DFT results

r²SCAN+rVV10 gives C20H28Ag2N4O10S2 (space group P-1) a unit cell volume of 629.6 Å³ and a number of formula units Z of 1.
DFT-r2SCAN predicts that Y6SbAs2S3 (space group C2/m) has a unit cell volume (24 atoms) of 570.5 Å³.
BLYP gives LiLuRhSb (space group F-43m) a unit cell volume of 299.7 Å³ and a number of atoms in the cell of 16.
PET-MAD-S 1.6 (machine-learned potential) gives Li2NaInI4 (space group P2/m) a unit cell volume (Z = 1) of 256.3 Å³.
AM05 gives alpha-TeO2 a unit cell volume of 179.6 Å³ and a number of formula units Z of 4.
DFT-r2SCAN predicts that Heusler Pd2TiSn (space group Fm-3m) has a unit cell volume (16 atoms) of 264.3 Å³.
rSCAN predicts that CaSiO3 (space group R-3c) has a unit cell volume (hexagonal axes) of 409.5 Å³ and a number of formula units Z of 6.
DFT-r2SCAN predicts that Ag2Au3F6 (space group R-3c) has a unit cell volume (hexagonal axes, 66 atoms) of 1026 Å³.
DFT-HSE06 gives CsRb3H4Se4 (space group P1) a unit cell volume of 377.6 Å³ and a number of formula units Z of 1.
DFT (LDA) predicts that BaCuSiGe2 (space group I4mm) has a unit cell volume of 193.8 Å³ and a number of formula units Z of 2.
DFT-PBEsol gives HfSc3N4 (space group Pm-3m) a unit cell volume of 89.14 Å³, a number of formula units Z of 1 and a volume per atom of 11.14 Å³.
r²SCAN+D3(BJ)-ATM gives KLaO2 (space group P6_3/mmc) a unit cell volume of 147.7 Å³ and a number of formula units Z of 2.